DFT results

With r2SCAN meta-GGA, we obtain for the rubidium protactinium molybdenum oxide Rb₂PaMoO₆ (No. 139) a net magnetic moment μ of 0.0 Bohr magnetons per atom.

Calculations on CuAu-ordered copper indium sulfide with HSE06 hybrid DFT yield a net magnetic moment μ of 0.0 Bohr magnetons per atom.